crystal  symmetry  theory  E_above_hull [meV per atom]  crystal binding energy relative to isolated atoms [eV/atom]  electronic density of states at the Fermi level N(EF) [per eV per atom]  unrenormalised electronic heat capacity coefficient [mJ/(mol K²)]  ρ [g/cm3]
Ca4Ag2O  I4/mmm  r²SCAN  97  3.43  0.29  4.76  3.80